BaHgAsH in P4/nmm by LDA => cell volume V 167.3 Å³, number of formula units Z 2
Cu2CoS3 in Pmmn by PBEsol => cell volume V (12 atoms) 209.8 Å³
Nb6FeRu in Pm-3 by PBEsol => cell volume V (Z = 1) 129.4 Å³, volume per atom 16.18 Å³
LaAg5Se4 in C2/m by PET-OMAD-S (machine-learned potential) => cell volume V 463.5 Å³, number of atoms in the cell 20, volume per atom 23.18 Å³
1T-niobium(IV) selenide in P-3m1 by vdW-DF-C09 => cell volume V 63.68 Å³, number of formula units Z 1, volume per atom 21.23 Å³
NbFe4Co in F-43m by r2SCAN => cell volume V 302.4 Å³, number of atoms in the cell 24, volume per atom 12.60 Å³
Sr2Pt3LiBi4 in P-4m2 by HSEsol => cell volume V (Z = 1) 248.5 Å³
Hg3S2Se in I-4m2 by Stillinger-Weber (force field) => cell volume V (12 atoms) 313.0 Å³
NaRb4NBr2 in R-3m by PBEsol => cell volume V (hexagonal axes, 24 atoms) 809.2 Å³, volume per atom 33.72 Å³
RhAl3 in Pm-3m by PBE => cell volume V 58.15 Å³, number of formula units Z 1
zinc monoselenide in Amm2 by r²SCAN+rVV10 => cell volume V (92 atoms) 2152 Å³
TaWN2 in Imm2 by PET-MAD-S 1.6 (machine-learned potential) => cell volume V 83.52 Å³, number of atoms in the cell 8
Zr3V2Si3C in P6_3/mcm by PBEsol => cell volume V 262.4 Å³, number of formula units Z 2
SnGeSe2 in Pmc2_1 by vdW-DF-cx => cell volume V 194.7 Å³, number of formula units Z 2
AgB3O5 in Pna2_1 by HSE06 => cell volume V 381.2 Å³, number of formula units Z 4, volume per atom 10.59 Å³
MgNiO2 in R-3m by r²SCAN+U => cell volume V (hexagonal axes) 110.5 Å³, number of formula units Z 3, volume per atom 9.210 Å³